DFT results

DFT-r2SCAN gives ScHfTi2As2 (space group I4mm, no. 107) a log moment slope with log volume of 1.72 and a hydrostatic bulk modulus of 130 GPa.
r2SCAN+U predicts that Y2NiFeO6 (space group P21/c, no. 14) has a log moment slope with log volume of 0.10 and a hydrostatic bulk modulus of 185 GPa.
DFT-r2SCAN gives SrY5 (space group Amm2) a log moment slope with log volume of 0.33 and a hydrostatic bulk modulus of 34.0 GPa.
DFT-r2SCAN gives Ti6NbZn5 (space group Cmmm, no. 65) a log moment slope with log volume of 3.68 and a hydrostatic bulk modulus of 121 GPa.
r2SCAN+rVV10 predicts that ordered Ba2In0.5Ga0.5 (space group P4/mmm, no. 123) has a log moment slope with log volume of 2.20 and a hydrostatic bulk modulus of 14.6 GPa.
DFT-r2SCAN predicts that Ag5OF5 (space group C2/m, no. 12) has a log moment slope with log volume of -0.20 and a hydrostatic bulk modulus of 64.3 GPa.
r2SCAN+U gives FeIrO4 (space group I41md, no. 109) a log moment slope with log volume of 0.59 and a hydrostatic bulk modulus of 227 GPa.
DFT-r2SCAN predicts that CaFeAgP (space group P4/nmm) has a log moment slope with log volume of 0.82 and a hydrostatic bulk modulus of 60.1 GPa.
DFT-r2SCAN predicts that Zr2CoPt3Si4 (space group P-4m2, no. 115) has a log moment slope with log volume of 5.16 and a hydrostatic bulk modulus of 182 GPa.
r2SCAN+rVV10 gives SrMnGe2S6 (space group C2/c, no. 15) a log moment slope with log volume of 0.03 and a hydrostatic bulk modulus of 31.7 GPa.
DFT-r2SCAN gives Sc6PtBi2 (space group P-62m, no. 189) a log moment slope with log volume of 0.45 and a hydrostatic bulk modulus of 75.2 GPa.
DFT-r2SCAN predicts that Ta2VFe (space group P4/mmm, no. 123) has a log moment slope with log volume of 5.87 and a hydrostatic bulk modulus of 182 GPa.